DFT results

According to r2SCAN+rVV10, BaAc<sub>2</sub>GeSe<sub>2</sub> [#194] has a unit cell volume of 415.0 Å³, a number of formula units Z of 2 and a volume per atom of 34.58 Å³.

According to DFT-PBEsol, VHf<sub>2</sub>NbC<sub>4</sub> [#47] has a cell volume V of 88.65 Å³ and a number of formula units Z of 1.

At the DFT-r2SCAN level, Ti4SnC2Sb [P-6m2] shows a cell volume (Z = 1) of 119.3 Å³.

According to DFT-r2SCAN, K<sub>2</sub>CuO<sub>2</sub> [#71] has a unit cell volume (10 atoms) of 165.3 Å³.